DFT results

1. Ra2ZnReO6 (space group Fm-3m): r²SCAN Zn 3d electron count per atom (filled states) 9.9, zinc 3d band centre (filled states only, Fermi level at zero) -7.14 eV, Re 5d electron count per atom (filled states) 4.1, rhenium 5d band centre (filled states only, Fermi level at zero) -6.09 eV, O 2p electron count per atom (filled states) 5.1, oxygen 2p band centre (filled states only, Fermi level at zero) -4.48 eV
2. La3Sb (space group Pm-3m): r2SCAN+rVV10 La 5d electron count per atom (filled states) 2.4, lanthanum 5d band centre (filled states only, Fermi level at zero) -1.35 eV, La 4f electron count per atom (filled states) 0.1, lanthanum 4f band centre (filled states only, Fermi level at zero) -1.01 eV, Sb 5s electron count per atom (filled states) 1.5, antimony 5s band centre (filled states only, Fermi level at zero) -9.44 eV
3. La2Ir3Al9 (space group C2/c): r²SCAN La 5d electron count per atom (filled states) 2.6, lanthanum 5d band centre (filled states only, Fermi level at zero) -2.40 eV, La 4f electron count per atom (filled states) 0.2, lanthanum 4f band centre (filled states only, Fermi level at zero) -1.77 eV, Ir 5d electron count per atom (filled states) 8.1, iridium 5d band centre (filled states only, Fermi level at zero) -2.95 eV
4. Mg3Pd2Zn4 (space group C2/m): r²SCAN Pd 4d electron count per atom (filled states) 9.6, palladium 4d band centre (filled states only, Fermi level at zero) -3.45 eV, Zn 3d electron count per atom (filled states) 10, zinc 3d band centre (filled states only, Fermi level at zero) -7.55 eV
5. MoNi2Pd (space group P4/mmm): r²SCAN Mo 4d electron count per atom (filled states) 5.3, molybdenum 4d band centre (filled states only, Fermi level at zero) -3.02 eV, Ni 3d electron count per atom (filled states) 8.8, nickel 3d band centre (filled states only, Fermi level at zero) -1.83 eV, Pd 4d electron count per atom (filled states) 9.3, palladium 4d band centre (filled states only, Fermi level at zero) -3.02 eV
6. HfRh4Zn3 (space group R-3m): r²SCAN Hf 5d electron count per atom (filled states) 3.0, hafnium 5d band centre (filled states only, Fermi level at zero) -3.22 eV, Rh 4d electron count per atom (filled states) 8.6, rhodium 4d band centre (filled states only, Fermi level at zero) -2.36 eV, Zn 3d electron count per atom (filled states) 10, zinc 3d band centre (filled states only, Fermi level at zero) -6.92 eV
7. La14YIn (space group P4/mmm): r²SCAN In 5s electron count per atom (filled states) 1.2, indium 5s band centre (filled states only, Fermi level at zero) -5.25 eV, In 5p electron count per atom (filled states) 2.1, indium 5p band centre (filled states only, Fermi level at zero) -1.32 eV
8. Cu5Au (space group Amm2): r²SCAN Cu 3d electron count per atom (filled states) 9.8, copper 3d band centre (filled states only, Fermi level at zero) -2.82 eV, Au 5d electron count per atom (filled states) 9.7, gold 5d band centre (filled states only, Fermi level at zero) -5.26 eV
9. KNi2Se3 (space group R-3m): r²SCAN K 3p electron count per atom (filled states) 6.0, DOS-weighted average of E − E_VBM over occupied K 3p states -14.33 eV, Ni 3d electron count per atom (filled states) 8.7, DOS-weighted average of E − E_VBM over occupied Ni 3d states -1.51 eV, Se 4p electron count per atom (filled states) 4.6, DOS-weighted average of E − E_VBM over occupied Se 4p states -3.13 eV
10. CaZnGa (space group Pnma): r²SCAN Zn 3d electron count per atom (filled states) 10, zinc 3d band centre (filled states only, Fermi level at zero) -7.34 eV, Ga 4s electron count per atom (filled states) 1.6, gallium 4s band centre (filled states only, Fermi level at zero) -6.19 eV, Ga 4p electron count per atom (filled states) 3.4, gallium 4p band centre (filled states only, Fermi level at zero) -1.93 eV
11. C13H13N3O (space group Pc): r2SCAN+rVV10 N 2p electron count per atom (filled states) 3.7, DOS-weighted average of E − E_VBM over occupied N 2p states -5.49 eV
12. MgCu2Zn (space group Fm-3m): r²SCAN Cu 3d electron count per atom (filled states) 9.8, copper 3d band centre (filled states only, Fermi level at zero) -3.29 eV, Zn 3d electron count per atom (filled states) 10, zinc 3d band centre (filled states only, Fermi level at zero) -7.50 eV
13. As8Te3 (space group R-3m): r2SCAN+rVV10 As 4s electron count per atom (filled states) 1.8, arsenic 4s band centre (filled states only, Fermi level at zero) -11.23 eV, As 4p electron count per atom (filled states) 3.1, arsenic 4p band centre (filled states only, Fermi level at zero) -4.26 eV, Te 5s electron count per atom (filled states) 1.9, tellurium 5s band centre (filled states only, Fermi level at zero) -11.75 eV
14. TlInW2O8 (space group C2/c): r²SCAN Tl 6s electron count per atom (filled states) 1.9, DOS-weighted average of E − E_VBM over occupied Tl 6s states -2.06 eV, Tl 6p electron count per atom (filled states) 0.5, DOS-weighted average of E − E_VBM over occupied Tl 6p states -3.44 eV, In 5s electron count per atom (filled states) 0.5, DOS-weighted average of E − E_VBM over occupied In 5s states -6.02 eV
15. Zr2Ti4C3Sb3 (space group C2/c): r²SCAN Zr 4d electron count per atom (filled states) 3.1, Ti 3d electron count per atom (filled states) 2.9, titanium 3d band centre (filled states only, Fermi level at zero) -2.50 eV, C 2p electron count per atom (filled states) 3.4, carbon 2p band centre (filled states only, Fermi level at zero) -3.52 eV, Sb 5s electron count per atom (filled states) 1.6
16. Y4ZnGa3 (space group Pmm2): r²SCAN Y 4d electron count per atom (filled states) 2.0, yttrium 4d band centre (filled states only, Fermi level at zero) -1.47 eV, Zn 3d electron count per atom (filled states) 9.9, zinc 3d band centre (filled states only, Fermi level at zero) -7.06 eV, Ga 4s electron count per atom (filled states) 1.1, gallium 4s band centre (filled states only, Fermi level at zero) -6.17 eV
17. strontium stannate (space group Imma): r²SCAN Sn 5s electron count per atom (filled states) 0.6, DOS-weighted average of E − E_VBM over occupied Sn 5s states -6.54 eV, Sn 5p electron count per atom (filled states) 0.9, DOS-weighted average of E − E_VBM over occupied Sn 5p states -3.66 eV, O 2p electron count per atom (filled states) 5.2, DOS-weighted average of E − E_VBM over occupied O 2p states -1.69 eV
18. Ba2MnGaS5 (space group Cmc21): r2SCAN+rVV10 Ga 4p electron count per atom (filled states) 1.7, S 3p electron count per atom (filled states) 5.0, DOS-weighted average of E − E_VBM over occupied S 3p states -2.55 eV
19. YZrAu4Zn2 (space group P4/mmm): r²SCAN Y 4d electron count per atom (filled states) 2.5, yttrium 4d band centre (filled states only, Fermi level at zero) -2.92 eV, Zr 4d electron count per atom (filled states) 3.4, zirconium 4d band centre (filled states only, Fermi level at zero) -2.78 eV, Au 5d electron count per atom (filled states) 9.6, gold 5d band centre (filled states only, Fermi level at zero) -5.03 eV
20. Eu2PtSi3 (space group P6/mmm): r²SCAN Eu 5d electron count per atom (filled states) 1.7, europium 5d band centre (filled states only, Fermi level at zero) -3.08 eV, Eu 4f electron count per atom (filled states) 6.8, europium 4f band centre (filled states only, Fermi level at zero) -0.33 eV, Pt 5d electron count per atom (filled states) 9.0, platinum 5d band centre (filled states only, Fermi level at zero) -3.70 eV
21. ZrCoGe2 (space group P4/nmm): r²SCAN Zr 4d electron count per atom (filled states) 3.1, zirconium 4d band centre (filled states only, Fermi level at zero) -2.48 eV, Co 3d electron count per atom (filled states) 7.9, cobalt 3d band centre (filled states only, Fermi level at zero) -2.15 eV, Ge 4s electron count per atom (filled states) 1.4, germanium 4s band centre (filled states only, Fermi level at zero) -8.91 eV
22. CuPt-ordered InGaAs2 (space group R3m): r2SCAN+rVV10 In 5s electron count per atom (filled states) 1.0, DOS-weighted average of E − E_VBM over occupied In 5s states -6.08 eV, In 5p electron count per atom (filled states) 1.7, Ga 4s electron count per atom (filled states) 1.1, DOS-weighted average of E − E_VBM over occupied Ga 4s states -6.98 eV, Ga 4p electron count per atom (filled states) 1.8
23. VRh2Al3 (space group P4/mmm): r²SCAN V 3d electron count per atom (filled states) 4.0, vanadium 3d band centre (filled states only, Fermi level at zero) -1.57 eV, Rh 4d electron count per atom (filled states) 8.5, rhodium 4d band centre (filled states only, Fermi level at zero) -3.43 eV, Al 3p electron count per atom (filled states) 2.1, aluminum 3p band centre (filled states only, Fermi level at zero) -4.20 eV
24. Ca2MgIr4P3 (space group P-4m2): r²SCAN Ir 5d electron count per atom (filled states) 8.2, iridium 5d band centre (filled states only, Fermi level at zero) -3.21 eV, P 3p electron count per atom (filled states) 3.8, phosphorus 3p band centre (filled states only, Fermi level at zero) -5.15 eV